When Au<sub>3</sub>BaBi<sub>3</sub> (space group P6<sub>3</sub>/m) is calculated with r2SCAN+rVV10, the cell volume V (Z = 2) is 391.0 Å³.

When PdRuSi (space group F-43m) is calculated with LDA, the cell volume V (Z = 4) is 172.7 Å³ and the volume per atom is 14.39 Å³.

We ran PBEsol on C<sub>2</sub>SiV (space group P6<sub>3</sub>mc) and found that its cell volume V is 87.32 Å³ and its number of formula units Z is 2.

When C<sub>22</sub>H<sub>26</sub>CdCl<sub>2</sub>N<sub>6</sub>O<sub>12</sub> (space group P-1) is calculated with r2SCAN+rVV10, the cell volume V (69 atoms) is 652.0 Å³.

When Cu<sub>3</sub>SSe<sub>3</sub>V (space group R3m) is calculated with r²SCAN, the cell volume V (hexagonal axes) is 507.2 Å³, the number of formula units Z is 3 and the volume per atom is 21.13 Å³.

When B<sub>4</sub>CO<sub>4</sub> (space group I-4) is calculated with r²SCAN, the cell volume V (Z = 2) is 119.9 Å³.

We ran r2SCAN+rVV10 on Pt2ZrSe4 (space group C2/m) and found that its cell volume V is 611.0 Å³, its number of atoms in the cell is 28 and its volume per atom is 21.82 Å³.

We ran PBEsol on Zr2Pt2Ga (space group C2/c) and found that its cell volume V is 351.2 Å³ and its number of atoms in the cell is 20.

When Cu<sub>2</sub>InRh (space group Cmmm) is calculated with r²SCAN, the cell volume V (Z = 2) is 113.4 Å³.

When K4Mg3BeTe4Cl4 (space group P1) is calculated with r²SCAN, the cell volume V is 492.6 Å³, the number of atoms in the cell is 16 and the volume per atom is 30.79 Å³.

We ran revPBE on 6H-perovskite Ba<sub>3</sub>MgO<sub>9</sub>Sb<sub>2</sub> and found that its cell volume V (30 atoms) is 455.1 Å³ and its volume per atom is 15.17 Å³.

We ran r²SCAN on Sc4IrPd2Ag (space group R-3m) and found that its cell volume V (hexagonal axes, Z = 3) is 432.7 Å³ and its volume per atom is 18.03 Å³.

When BaLaO<sub>6</sub>Ti<sub>2</sub> (space group P4/mmm) is calculated with PBEsol, the cell volume V (Z = 1) is 122.3 Å³.

When Pb4Zn4S7Se (space group P3m1) is calculated with r2SCAN+rVV10, the cell volume V (16 atoms) is 416.9 Å³.

We ran HISS on O<sub>4</sub>ScTa (space group Cmmm) and found that its cell volume V (Z = 2) is 140.8 Å³ and its volume per atom is 11.73 Å³.

When Br<sub>6</sub>Cs<sub>2</sub>W (space group P4/mmm) is calculated with r2SCAN+rVV10, the cell volume V (Z = 1) is 296.9 Å³ and the volume per atom is 32.99 Å³.